| Formula | Space group | Method | ΔEQ(¹¹⁹Sn) [mm/s] |
|---|---|---|---|
| orthorhombic Gd2S5Sn | Pbam, #55 | r2SCAN+rVV10 | 0.25 |
| Gd2SnS4 | I-42d | r2SCAN+rVV10 | 0.63 |